r2SCAN+rVV10 gives triclinic C20H20Cl2MnN4O2 (P-1) a mean electron effective mass of 12.00 m_e.
r2SCAN+rVV10 gives tetragonal Al2As4MgSn (I-4) a net magnetic moment of 0.00 μB/atom.
revTPSS gives tetragonal CdMoZr2 (P4/mmm) a volume of 19.8 Å³/atom.
HSE06 gives hexagonal copper(II) sulfide (CuS) (P6_3/mmc) (remark: doubtful: it includes the strain energy of another functional's geometry) an energy relative to the C2/m structure of 132.5 meV/atom.
r2SCAN + SOC predicts that holes in tetragonal ordered Mg0.2Cd0.8O (I-4) (remark: The undoped crystal's own electrons and holes change the coefficient by 10 μV/K or more up to 10¹⁸ per cm³ at 600 K and up to 10¹⁹ at 900 K, and the second set's often at heavier doping and lower temperature too. Those values, of which some even have their sign reversed, hang on the gap, and on giving electrons and holes the same relaxation time. r2SCAN usually makes a gap too narrow. HSE06 gives these bands a gap of 1.62 eV) has a Seebeck coefficient at 900 K (doping 1e+18 per cm³) of -272 μV/K, a Seebeck coefficient at 900 K (doping 1e+19 per cm³) of 314 μV/K, a Seebeck coefficient at 900 K (doping 1e+20 per cm³) of 436 μV/K and a Seebeck coefficient at 900 K (doping 1e+21 per cm³) of 244 μV/K.
r2SCAN+rVV10 gives a neutral In vacancy defect in tetragonal In2Se2Te (I4_1md) (In-rich) a unrelaxed formation energy of 4.67 eV and a change of net moment of 1 μB.
r²SCAN gives Bi2Ga4O9 (Pbam) an electron density of states mass of 0.71 m_e, an effective density of conduction states at 300 K of 1.5e+19 per cm³, a distance to the next conduction band of 0.71 eV, a hole mass of 4.4 m_e, a hole density of states mass of 9.2 m_e and an effective density of valence states at 300 K of 7e+20 per cm³.
MACE-MPA-0 (machine-learned potential) predicts that cubic Ge4ScZr (F-43m) has a lowest optical phonon at the zone centre (negative if imaginary) of 15.79 cm⁻¹.